Computed values

DFT-r2SCAN run on Pb2CrO5 (C2/m) finished: phonon entropy Sph(50 K) = 41.6 J/(mol K), phonon entropy Sph(100 K) = 95.2 J/(mol K), phonon entropy Sph(200 K) = 176.0 J/(mol K), phonon entropy Sph(298 K) = 234.4 J/(mol K), phonon entropy Sph(600 K) = 355.2 J/(mol K), phonon entropy Sph(1000 K) = 452.0 J/(mol K)